{"formula": "tetragonal Ni8Pd(301) surface", "sg": "I4/mmm", "case": "outermost layer Ni8Pd, subsurface Ni8Pd", "xc": "DFT-r2SCAN", "magnetization integrated within the sphere around each topmost Ni atom [Bohr magnetons]": 0.90}
{"formula": "monoclinic Nb2Cr2C3(001) surface", "sg": "C2/m", "case": "outermost layer Cr, subsurface C", "xc": "DFT-r2SCAN", "magnetization integrated within the sphere around each topmost Cr atom [Bohr magnetons]": 2.21}
{"formula": "hexagonal MnSe(10-10) surface", "sg": "P6_3mc", "case": "outermost layer MnSe, subsurface MnSe", "xc": "DFT-r2SCAN", "magnetization integrated within the sphere around each topmost Mn atom [Bohr magnetons]": 4.17}
{"formula": "monoclinic Mn3As2(20-1) surface", "sg": "C2/m", "case": "outermost layer a half layer of Mn, subsurface MnAs", "xc": "DFT-r2SCAN", "magnetization integrated within the sphere around each topmost Mn atom [Bohr magnetons]": 3.91}